Calculated properties

## P-3m1 ZrSe2(0001) on P42/mnm MgF2(110)
r2SCAN+rVV10 with HSE06 band edges results
band offset VBM(ZrSe2) − VBM(MgF2): 5.53 eV
band offset CBM(ZrSe2) − CBM(MgF2): -3.25 eV

## Pt4SeS3 [P-4m2]
r2SCAN+rVV10 results
density: 10.36 g/cm^3
energy relative to competing phases: 22 meV per atom
cohesion energy: 5.01 eV atom⁻¹

## CaN4P2 [Cc], n-type carriers
HSE06 + spin-orbit coupling results
S at carrier concentration 1e+18 cm⁻³ and T = 600 K: -675 uV/K
S at carrier concentration 1e+19 cm⁻³ and T = 600 K: -478 uV/K
S at carrier concentration 1e+20 cm⁻³ and T = 600 K: -290 uV/K
S at carrier concentration 1e+21 cm⁻³ and T = 600 K: -144 uV/K

## CuFe4Nb [F-43m]
r²SCAN results
shear modulus: 84.4 GPa
Young modulus: 205 GPa
lateral contraction ratio ν: 0.21
density: 8.29 g/cm^3
bulk modulus B: 120 GPa
AU: 0.39

## (01-12)-oriented InO8ScW2 surface [P-3m1], terminated by O over O, from the bulk band edges
r2SCAN+U results
conduction band minimum below the vacuum level: 3.5 eV

## Ag2BaC2O6 [P-3]
r2SCAN+rVV10 results
volume: 15 Å3/atom

## Al3C3Mn4Nb2 [C2/c]
r²SCAN results
highest spin moment in any atom-centred sphere: 2.19 Bohr magnetons
total energy of the lowest non-AM ordering minus that of the lowest AM ordering: -19 meV per magnetic atom

## BCoTa [Pmmn]
r²SCAN results
logarithmic volume derivative of the magnetic moment: 2.86
bulk modulus B: 283 GPa